First-principles data

Crystal & Symmetry & Theory & net magnetic moment μ [μB per atom] \\
\hline
Ca$_2$ZrVO$_6$ & P2$_1$/c, monoclinic & r2SCAN+U & 0.10 \\
PtAu$_2$MoO$_6$ & Cmmm, orthorhombic & DFT (r2SCAN) & 0.00 \\